ordered In0.25Ga0.25Al0.5N [I-4, #82] / PBE / E_form -0.7 eV/atom
NiFeOF3 [Pmn21, #31] / r2SCAN+U / E_form -2.2 eV/atom